Calculated properties

When K2MnTiS4 in No. 70 is calculated with r2SCAN + spin-orbit coupling, the magnetic anisotropy constant is 0.0057 MJ/m³ and the magnetic anisotropy energy is 0.0075 meV per magnetic atom.
When Ir2VGa in No. 139 is calculated with r2SCAN + spin-orbit coupling, the magnetic anisotropy constant is 0.98 MJ/m³, the magnetic anisotropy energy is 0.68 meV per magnetic atom and the spin magnetisation is 0.11 T.
When O1-CoO2 in P-3m1 is calculated with r2SCAN + spin-orbit coupling, the magnetic anisotropy constant is 0.65 MJ/m³ and the magnetic anisotropy energy is 0.12 meV per magnetic atom.
When Mn6Sn2CN in No. 123 is calculated with r2SCAN + spin-orbit coupling, the magnetic anisotropy constant is 0.41 MJ/m³ and the magnetic anisotropy energy is 0.059 meV per magnetic atom.